Computed values

DyNiGa2 (Cmcm, orthorhombic) was studied in r2SCAN, where its B_0 equals 103 GPa. Mn on Li's site in Li8TaNb7O24 (R3) (site 3a at 0 0 0.5) was studied in r²SCAN with HSE06 band edges (remark: further charges may be stable), where its E(5+/3+) - E_VBM equals 0.56 eV, its E_CBM - E(5+/3+) equals 4.48 eV, its E(3+/2+) - E_VBM equals 2.80 eV and its E_CBM - E(3+/2+) equals 2.24 eV. ordered BeGeAs0.5P1.5 (C2, monoclinic) was studied in r2SCAN, where its orientation-averaged linear CTE (1000 K) equals 7.4 ppm/K and its orientation-averaged linear CTE (1300 K) equals 7.5 ppm/K. Within r²SCAN with the coupling to phonons, MgNi6ZnN2 (Fm-3m, cubic) is found to have a Sommerfeld coefficient γ (r2SCAN, SOC-corrected where applicable) of 23.09 mJ/(mol K²). Within r2SCAN, Sr2PtCu (P21/m, monoclinic) is found to have a spectral width of the hyperbolic regime of 0.00 eV and an average interband contribution to Im(ε) in the 800–2500 nm range of 16. Conduction electrons in K2PbP4O12 (I-4, tetragonal) was studied in r²SCAN + spin-orbit coupling, where its thermoelectric power at 300 K and a carrier density of 1e+18 cm⁻³ equals -605 uV/K, its thermoelectric power at 300 K and a carrier density of 1e+19 cm⁻³ equals -407 uV/K, its thermoelectric power at 300 K and a carrier density of 1e+20 cm⁻³ equals -214 uV/K and its thermoelectric power at 300 K and a carrier density of 1e+21 cm⁻³ equals -59 uV/K. Within r²SCAN+rVV10, the Ca4P2O (110)/BaSnO3 (110) interface, fit 2 is found to have an ideal work of separation (W_sep) of 1.10 J/m², a shortest distance across the interface of 2.27 Å and an interfacial dipole shift of -1.83 eV. Bi2O2S (bismuth oxysulphide) (I4/mmm, tetragonal) was studied in r²SCAN+rVV10, where its E_form equals -1.11 eV per atom. EuTmCuS3 (Cmcm) was studied in r2SCAN (remark: elastically unstable), where its C11 equals 152 GPa, its C12 equals 41.4 GPa, its C13 equals 28.1 GPa, its C22 equals 99.0 GPa, its C23 equals 34.2 GPa and its C33 equals 122 GPa. Within HSE06, Cu on Ga's site in amorphous InGaZnO4 (remark: this method missed its lab check; a learned potential made the glass) is found to have a σ of the vertical level E − E_V over sites, q = 0 → -1 of 0.26 eV, a σ of the vertical level E − E_V over sites, q = -1 → 0 of 0.12 eV and a σ of the vertical level E − E_V over sites, q = -2 → -1 of 0.43 eV. Within r2SCAN, NiCuSn4 (P4/mmm, tetragonal) is found to have an unscreened free-carrier plasma energy ħω_p of 6.43 eV, a minimum principal-axis bare plasma energy ħω_p,min of 6.23 eV, a lowest plasmon frequency of 14.13 eV, a Q_LSP (−ε′/ε″) at 633 nm of 0.68, a solar absorptance at zero transmittance of 28 % and a daylight transmission at 10 nm thickness of 17 %. rhombohedral boron nitride was studied in r²SCAN+rVV10, where its E_form equals -1.41 eV per atom. In experiments on BN (R3m), the formation enthalpy is -247.6 kJ/mol (r-BN (rhombohedral), 298 K, derived from measured w-BN to r-BN transformation enthalpy, transformation enthalpy calorimetry).